{"formula": "L10 FePd", "sg": "P4/mmm", "xc": "DFT-PBE", "total magnetic moment [μB/formula unit]": 3.28}